DFT results

At the LDA level, zinc-blende GaP shows a volume of the conventional unit cell (8 atoms) of 156.8 Å³.
According to r²SCAN, Al1 As6 B1 Ga2 Y2 (C2, #5) has a unit cell volume (24 atoms) of 586.9 Å³.
At the r2SCAN+SOC level, Ag2 Au6 Ge1 (Cmmm, #65) shows a volume of the unit cell of 319.5 Å³ and a number of atoms in the cell of 18.
According to r2SCAN+rVV10, Bi4 Cd1 La2 (P$\bar{4}$m2, #115) has a cell volume V of 224.6 Å³ and a number of atoms in the cell of 7.
At the rev-vdW-DF2 level, Mg1 O2 Sn1 (Aem2, #39) shows a unit-cell volume (16 atoms) of 213.5 Å³.
At the GGA-PBEsol level, Al3 Ti2 W1 (Amm2, #38) shows a unit cell volume (Z = 2) of 185.0 Å³.
At the r²SCAN level, Ba3 Nb4 O12 (P4/mmm, #123) shows a conventional cell volume (Z = 1) of 265.6 Å³ and a volume per atom of 13.98 Å³.
According to GGA-PBEsol, CaAu2GaGe (P4/nmm) has a conventional cell volume (Z = 2) of 199.3 Å³.